RbVP2S7 (space group C2), at T = 600 K by r²SCAN+rVV10 => force from third-order IFCs as % of that from second-order IFCs at classical thermal displacements 24, percentage of the inverse lifetime of heat-carrying phonons due to four-phonon collisions 34, percent of lattice heat conduction due to interband phonon tunneling 51
LaMgAuP2 (space group P3m1), at T = 300 K by r2SCAN => force from third-order IFCs as % of that from second-order IFCs at classical thermal displacements 21, percentage of the inverse lifetime of heat-carrying phonons due to four-phonon collisions 21, percent of lattice heat conduction due to interband phonon tunneling 6
Cu2GaBSe4 (space group I-4), at T = 300 K by r2SCAN => force from third-order IFCs as % of that from second-order IFCs at classical thermal displacements 18, percentage of the inverse lifetime of heat-carrying phonons due to four-phonon collisions 8, percent of lattice heat conduction due to interband phonon tunneling 2
CuAsS2 (space group Pnma), at T = 300 K by r²SCAN+rVV10 => force from third-order IFCs as % of that from second-order IFCs at classical thermal displacements 21, percentage of the inverse lifetime of heat-carrying phonons due to four-phonon collisions 9, percent of lattice heat conduction due to interband phonon tunneling 6
CsPb (space group I41/acd), at 300 K by r2SCAN => force from third-order IFCs as % of that from second-order IFCs at classical thermal displacements 27, percentage of the inverse lifetime of heat-carrying phonons due to four-phonon collisions 9, percent of lattice heat conduction due to interband phonon tunneling 35
NbS2Br2 (space group P-1), at 300 K by r²SCAN+rVV10 => force from third-order IFCs as % of that from second-order IFCs at classical thermal displacements 15, percentage of the inverse lifetime of heat-carrying phonons due to four-phonon collisions 5, percent of lattice heat conduction due to interband phonon tunneling 2
CrPS4 (space group C2/m), at 300 K by r²SCAN+rVV10 => force from third-order IFCs as % of that from second-order IFCs at classical thermal displacements 15, percentage of the inverse lifetime of heat-carrying phonons due to four-phonon collisions 6, percent of lattice heat conduction due to interband phonon tunneling 1
ordered CaHf0.5Ti0.5O3 (space group P2_1/c), at T = 600 K by r2SCAN => force from third-order IFCs as % of that from second-order IFCs at classical thermal displacements 21, percentage of the inverse lifetime of heat-carrying phonons due to four-phonon collisions 14, percent of lattice heat conduction due to interband phonon tunneling 36
marcasite-type NiSe2 (space group Pnnm), at 300 K by r2SCAN => force from third-order IFCs as % of that from second-order IFCs at classical thermal displacements 18, percentage of the inverse lifetime of heat-carrying phonons due to four-phonon collisions 10, percent of lattice heat conduction due to interband phonon tunneling 1
AgInW2O8 (space group C2/c), at T = 300 K by r2SCAN => force from third-order IFCs as % of that from second-order IFCs at classical thermal displacements 14, percentage of the inverse lifetime of heat-carrying phonons due to four-phonon collisions 8, percent of lattice heat conduction due to interband phonon tunneling 10
Ba2SrCaS4 (space group P2/m), at 300 K by r²SCAN+rVV10 => force from third-order IFCs as % of that from second-order IFCs at classical thermal displacements 18, percentage of the inverse lifetime of heat-carrying phonons due to four-phonon collisions 6, percent of lattice heat conduction due to interband phonon tunneling 3
SrV4O9 (space group P4/n), at T = 600 K by r²SCAN+U => force from third-order IFCs as % of that from second-order IFCs at classical thermal displacements 22, percentage of the inverse lifetime of heat-carrying phonons due to four-phonon collisions 12, percent of lattice heat conduction due to interband phonon tunneling 17